CoAg [P-6m2]
functional: DFT (PBEsol)
unit cell volume: 27.62 Å³
number of atoms in the cell: 2

Al4CoPt3Y2 [P-4m2]
functional: r2SCAN meta-GGA
unit cell volume (10 atoms): 179.2 Å³
volume per atom: 17.92 Å³

WMoS3Se [Cm]
functional: r2SCAN+D3(BJ)
unit cell volume (12 atoms): 223.0 Å³

C2SiTi [P-4m2]
functional: DFT (PBEsol)
unit-cell volume (Z = 1): 46.53 Å³